Calculated properties

L12 Au3Cu, [110]–[001] shear strain: +2.4%
functional: r²SCAN
wavenumber of the lowest-lying optical phonon at the Brillouin zone centre (negative if imaginary): 75.78 cm^-1